Calculated properties

According to HSE06 with spin-orbit coupling, CaPdTeO₆ (P3̄1c, #163) has an excess of the least direct gap over the band gap by HSE06 with spin-orbit coupling of 0.00 eV and a narrowing of HSE06's band gap by spin-orbit coupling of 0.01 eV.